{"compound": "Ba4Nb2O9", "space_group": "P63/m, no. 176", "method": "DFT-r2SCAN", "cell volume V (Z = 2) [Å³]": 530.8}
{"compound": "epsilon-iron sesquioxide", "method": "r2SCAN+U+rVV10", "cell volume V [Å³]": 423.6, "number of atoms in the cell": 40}
{"compound": "W3NbC4", "space_group": "Cmm2, no. 35", "method": "PET-MAD-S 1.6 (machine-learned potential)", "cell volume V (Z = 2) [Å³]": 172.4}
{"compound": "KInGe4Se6S4", "space_group": "C2, no. 5", "method": "r2SCAN+rVV10", "cell volume V (Z = 2) [Å³]": 1090, "volume per atom [Å³]": 34.06}